Sm-211 (BaSm2CuO5) by r2SCAN0 (remark: 4f moments left out) → spin moment of Cu 0.76 μB